At the DFT (r2SCAN) level, Ba₂CoO₄ [Pnma, orthorhombic] shows a magnetic moment of 0.00 μB per formula unit.
At the DFT-PBEsol level, WVS₂Te₂ [P-6m2, hexagonal] (remark: another spin order may be lower) shows a magnetic moment of 0.91 μB per formula unit.
According to DFT (r2SCAN), NaMgBi [Cmc2₁, orthorhombic] has a magnetic moment of 0.00 μB per formula unit.
At the AM05 level, Ti₅Co₁₁ [P4mm, tetragonal] (remark: another spin order may be lower) shows a magnetic moment of 4.87 μB per formula unit.